[r²SCAN] TaCo₄Ir (space group F-43m): Ta-site μ_spin magnitude (incl. SOC) = 0.29 μ_B, Co-site μ_spin magnitude (incl. SOC) = 1.90 μ_B, Ir-site μ_spin magnitude (incl. SOC) = 0.48 μ_B, total spin moment M_spin with spin–orbit coupling (SOC) = 7.28 μB per formula unit
[r²SCAN] ordered ZrW₀.₅Mo₁.₅ (space group R-3m): DOS near EF (about ±0.4 eV) = 0.536 states/eV per atom
[GGA-PBEsol] MnCoIn (space group I4mm): lowest optical phonon frequency at Γ (imaginary shown as negative) = 151.9 cm^-1
[r²SCAN] ScCo₃Ge₂ (space group P6/mmm): mean Bader atomic volume of scandium = 11.4 Å³, mean Bader atomic volume of cobalt = 13.7 Å³, mean Bader atomic volume of germanium = 14.8 Å³
[r²SCAN] Ni3Al (space group P63/mmc): plasma frequency ωp = 2.69 eV, RMS Fermi velocity = 2.10 ×10⁵ m/s, ρ0λ product = 15.9 ×10⁻¹⁶ Ω m², lowest plasma frequency ωp = 1.95 eV, Drude plasma energy (maximum over directions) = 3.75 eV, resistivity–mean free path product along the best axis = 8.84 ×10⁻¹⁶ Ω m²
[HSE06+BSE] K₂H₂I₃Br (space group P3m1): ground-state direct-exciton binding energy = 1.484 eV, lowest bright exciton energy = 3.754 eV, real part of the complex refractive index at 589 nm with excitonic effects = 1.978
[r²SCAN] Ni2Pt (space group Immm): compression modulus = 228 GPa
[r²SCAN] Y2UN3 (space group Immm): total magnetic moment per atom = 0.0 μ_B/atom